With HSE06, we obtain for Y₂O₂Te (I4/mmm) a volume of the conventional unit cell of 190.4 Å³, a number of formula units Z of 2 and a volume per atom of 19.04 Å³.